Calculated properties

tetragonal CaPd4Te2 (P42/mnm) by r2SCAN => plasma frequency anisotropy ω_p,mid/ω_p,max along the principal axes 0.31, integrated solar absorptance A_sol of an optically flat surface 50 %, visible light transmittance of a film 10 nm thick 29 %, −Re(ε)/Im(ε) at a wavelength of 633 nm 0.00, R(633 nm) 51 %, polarised reflectance contrast ΔR at 633 nm 4 points
ScHfSn (P4/nmm) by r2SCAN => plasma frequency anisotropy ω_p,mid/ω_p,max along the principal axes 1, integrated solar absorptance A_sol of an optically flat surface 48 %, visible light transmittance of a film 10 nm thick 22 %, −Re(ε)/Im(ε) at a wavelength of 633 nm 0.00, R(633 nm) 56 %, polarised reflectance contrast ΔR at 633 nm 6 points
hexagonal Ca3Hg3Mg2 (P63/mcm) by r2SCAN => plasma frequency anisotropy ω_p,mid/ω_p,max along the principal axes 1, integrated solar absorptance A_sol of an optically flat surface 31 %, visible light transmittance of a film 10 nm thick 28 %, −Re(ε)/Im(ε) at a wavelength of 555 nm 0.95, R(555 nm) 69 %, polarised reflectance contrast ΔR at 555 nm 9 points
rhombohedral Mg3N20ScTi15 (R3m) by r2SCAN => plasma frequency anisotropy ω_p,mid/ω_p,max along the principal axes 1, integrated solar absorptance A_sol of an optically flat surface 52 %, visible light transmittance of a film 10 nm thick 57 %, −Re(ε)/Im(ε) at a wavelength of 633 nm 0.00, R(633 nm) 17 %, polarised reflectance contrast ΔR at 633 nm 3 points